Task: estimate the r2SCAN meta-GGA result for Au6InSb [P4/mmm].
Answer: V_zz at the In nucleus -1.40 ×10²¹ V/m², In-site field-gradient asymmetry parameter 0.00, In quadrupolar coupling magnitude 26.2 MHz, highest NQR transition frequency for In 4.36 MHz, V_zz at the Sb nucleus 4.54 ×10²¹ V/m² and Sb-site field-gradient asymmetry parameter 0.00

Task: estimate the r2SCAN meta-GGA result for K2Zr(OH)6 [R-3].
Answer: V_zz at the K nucleus -1.18 ×10²¹ V/m², K-site field-gradient asymmetry parameter 0.00, K quadrupolar coupling magnitude 1.73 MHz, highest NQR transition frequency for K 0.863 MHz, V_zz at the Zr nucleus -2.06 ×10²¹ V/m² and Zr-site field-gradient asymmetry parameter 0.00

Q: What does r2SCAN meta-GGA give for Pd2PbBi [Cm]?
A: The V_zz at the Bi nucleus is -14.8 ×10²¹ V/m², the Bi-site field-gradient asymmetry parameter is 0.56, the Bi quadrupolar coupling magnitude is 151 MHz and the highest NQR transition frequency for Bi is 24.6 MHz.

Q: What does r2SCAN meta-GGA give for Sr2ScAlS5 [Cmc21]?
A: The V_zz at the Sc nucleus is 1.08 ×10²¹ V/m², the Sc-site field-gradient asymmetry parameter is 0.50, the Sc quadrupolar coupling magnitude is 5.76 MHz, the highest NQR transition frequency for Sc is 1.20 MHz, the V_zz at the Al nucleus is -1.56 ×10²¹ V/m² and the Al-site field-gradient asymmetry parameter is 0.81.

Task: estimate the r2SCAN meta-GGA result for La2MgNi4Si3 [P-4m2].
Answer: V_zz at the La nucleus -7.40 ×10²¹ V/m², La-site field-gradient asymmetry parameter 0.62, La quadrupolar coupling magnitude 36.8 MHz, highest NQR transition frequency for La 7.58 MHz, V_zz at the Mg nucleus 1.31 ×10²¹ V/m² and Mg-site field-gradient asymmetry parameter 0.00

Task: estimate the r²SCAN+U result for Ba2Cu2AmNbO8 [P4/mmm].
Answer: V_zz at the Ba nucleus 3.94 ×10²¹ V/m², Ba-site field-gradient asymmetry parameter 0.01, Ba quadrupolar coupling magnitude 22.5 MHz, highest NQR transition frequency for Ba 11.2 MHz, V_zz at the Cu nucleus -10.6 ×10²¹ V/m² and Cu-site field-gradient asymmetry parameter 0.02

Task: estimate the r²SCAN+rVV10 result for In2SnTe [I-42d].
Answer: V_zz at the In nucleus -20.3 ×10²¹ V/m², In-site field-gradient asymmetry parameter 0.45, In quadrupolar coupling magnitude 379 MHz, highest NQR transition frequency for In 62.2 MHz, V_zz at the Sn nucleus -0.87 ×10²¹ V/m² and Sn-site field-gradient asymmetry parameter 0.00

Task: estimate the r2SCAN meta-GGA result for K2NaCa2TiSi7O19(OH) [P-1].
Answer: V_zz at the Na nucleus 1.72 ×10²¹ V/m², Na-site field-gradient asymmetry parameter 0.98, Na quadrupolar coupling magnitude 4.32 MHz, highest NQR transition frequency for Na 2.48 MHz, V_zz at the Ti nucleus -1.65 ×10²¹ V/m² and Ti-site field-gradient asymmetry parameter 0.41

Q: What does r2SCAN meta-GGA give for TaVCrRu [P4mm]?
A: The V_zz at the Ru nucleus is -1.59 ×10²¹ V/m², the Ru-site field-gradient asymmetry parameter is 0.00, the Ru quadrupolar coupling magnitude is 17.7 MHz and the highest NQR transition frequency for Ru is 5.31 MHz.

Q: What does r2SCAN meta-GGA give for Ba3AgZn3 [C2/m]?
A: The V_zz at the Ag nucleus is 10.4 ×10²¹ V/m² and the Ag-site field-gradient asymmetry parameter is 0.11.

Task: estimate the r²SCAN+rVV10 result for Na2Cu(C5O5)2·6H2O [P-1].
Answer: V_zz at the Na nucleus 0.66 ×10²¹ V/m², Na-site field-gradient asymmetry parameter 0.35, Na quadrupolar coupling magnitude 1.66 MHz, highest NQR transition frequency for Na 0.848 MHz, V_zz at the Cu nucleus -15.3 ×10²¹ V/m² and Cu-site field-gradient asymmetry parameter 0.10

Q: What does r²SCAN+rVV10 give for Ba2Bi2O2Se3 [C2/m]?
A: The V_zz at the Ba nucleus is 7.47 ×10²¹ V/m², the Ba-site field-gradient asymmetry parameter is 0.02, the Ba quadrupolar coupling magnitude is 42.6 MHz, the highest NQR transition frequency for Ba is 21.3 MHz, the V_zz at the Bi nucleus is -36.6 ×10²¹ V/m² and the Bi-site field-gradient asymmetry parameter is 0.04.